First-principles data

| Formula | Method | Result |
|---|---|---|
| cubic sodium bromide (100) covered by cubic copper (111), coincidence cell 2 | r2SCAN+rVV10 | shortest distance across 2.81 Å; interface dipole 1.21 eV |
| cubic yttrium nitride (100) covered by tetragonal Ta₂Se (001) | r2SCAN+rVV10 | shortest distance across 3.22 Å; interface dipole 0.38 eV |
| cubic silicon (100) covered by tetragonal copper dialuminide (101) | r2SCAN+rVV10 | shortest distance across 2.27 Å; interface dipole -0.09 eV |
| orthorhombic cobalt sulfarsenide (010) covered by cubic thorium monotelluride (100) | r2SCAN+rVV10 | shortest distance across 2.62 Å; interface dipole -0.94 eV |
| orthorhombic silicon diselenide (110) covered by cubic scandium trialuminide (100) | r2SCAN+rVV10 | shortest distance across 2.76 Å; interface dipole 0.08 eV |
| indium monoselenide (0001) [P6̄m2] covered by tetragonal molybdenum dioxide (001) | r2SCAN+rVV10 | shortest distance across 2.72 Å; interface dipole -0.257 eV |
| Cmcm BaPd(010) on I4/mcm KN3(112) | r2SCAN+rVV10 | shortest distance across 2.92 Å; interface dipole 1.02 eV |
| tetragonal bismuth oxyselenide (101) covered by hexagonal zirconium diboride (101̄1) | r2SCAN+rVV10 | shortest distance across 2.04 Å |
| tetragonal AlInP₂ (100) [zincblende (110)] covered by cubic platinum (110) | r2SCAN+rVV10 | shortest distance across 2.28 Å; interface dipole 0.448 eV |
| cubic lead sulfide (111) covered by orthorhombic titanium digermanide (010) | r2SCAN+rVV10 | shortest distance across 3.02 Å; interface dipole 0.698 eV |
| orthorhombic calcium titanate (001) covered by tetragonal iridium oxide (100) | r2SCAN+rVV10 | shortest distance across 1.83 Å; interface dipole 1.60 eV |
| tetragonal BaHfN₂ (001) covered by cubic gold (100), coincidence cell 2 | r2SCAN+rVV10 | shortest distance across 2.15 Å; interface dipole 3.03 eV |